DFT (r2SCAN) gives zavaritskite (bismuthyl fluoride) an elastic stiffness constant C11 of 177 GPa, an elastic stiffness constant C12 of 76.3 GPa, an elastic stiffness constant C13 of 70.8 GPa, an elastic stiffness constant C33 of 131 GPa, an elastic stiffness constant C44 of 17.9 GPa and an elastic stiffness constant C66 of 59.3 GPa. DFT (r2SCAN) predicts that an orthorhombic Mg-Pd compound MgPd2(001) slab in Pnma (film thickness 16.2 Å) has a surface energy of 1.50 J/m². PET-OMat-S (machine-learned potential) gives tetragonal Zr-Al-Mn compound ZrAl2Mn3 in P4/mmm (remark: doubtful: it relaxed to a cell whose proportions differ from the given one's by over 8%) a mean atomic volume of 14.3 Å^3/atom. DFT (r2SCAN) predicts that monoclinic zirconium vanadium gallium nitride (Zr2V4Ga3N3) in C2/c has an elastic stiffness constant C46 of 1.5 GPa. HSE06+D3(BJ) gives Al2S2Se in C2/m a bulk modulus K of 43 GPa. hybrid DFT (HSE06) gives the Al vacancy in monoclinic indium aluminum nitride (In3AlN4) in Cm a transition level ε(+/3+) measured from the VBM of 0.57 eV, a transition level ε(+/3+) measured down from the CBM of 0.84 eV, a transition level ε(0/+) measured from the VBM of 1.40 eV and a transition level ε(0/+) measured down from the CBM of 0.01 eV. r2SCAN+rVV10 gives triclinic C24H24O18Yb2 in P-1 a theoretical change in the smallest direct energy gap per unit volumetric strain of -0.63 eV and a bulk modulus B of 21.7 GPa. DFT (r2SCAN) gives a rhombohedral Tb-Sc compound TbSc2(10-14) slab in R-3m a surface energy of 1.12 J/m². DFT (r2SCAN) gives zircon scandium orthovanadate a constant-volume specific heat (Cv, 298 K) of 0.684 kJ/(kg K). DFT (r2SCAN) gives monoclinic Pd-Zn compound PdZn2 in C2/c a nearest-neighbour Pd–Zn distance of 2.61 Å. DFT (PBEsol) predicts that rhombohedral In5As4Sb in R3m (under an applied pressure of 2 GPa) (remark: without LO-TO splitting) has a highest-frequency Γ mode without LO–TO splitting of 226 cm-1. AM05 gives γ′-trinickel aluminide in Pm-3m (ε_biax = +1.6% in the (001) plane) a mean atomic volume of 11.0 Å^3/atom. hybrid DFT (HSE06) predicts that a Li interstitial next to Li on the Ga site in β-gallium sesquioxide in C2/m (remark: the host may rearrange around Li_Ga–Li_i(+2)) has a spin magnetic moment in the +2 charge state of 1 Bohr magnetons. r2SCAN+U gives tetragonal magnesium nickel oxide (MgNi2O4) in I4_1/a (at 300 kelvin) a force from third-order IFCs as % of that from second-order IFCs at classical thermal displacements of 15, a four-phonon scattering as a percentage of all scattering of heat-carrying phonons of 2 and a coherence contribution to lattice thermal conductivity in percent of 2. DFT (r2SCAN) predicts that orthorhombic Mn-Fe-Rh compound Mn5FeRh6 in Immm has a magnetization M of 0.00 μB per atom. DFT (r2SCAN) predicts that wurtzite-stannite Cu2CdSiSe4 has an elastic stiffness constant C11 of 103 GPa, an elastic stiffness constant C12 of 52.3 GPa, an elastic stiffness constant C13 of 43.5 GPa, an elastic stiffness constant C22 of 97.6 GPa, an elastic stiffness constant C23 of 40.3 GPa and an elastic stiffness constant C33 of 125 GPa.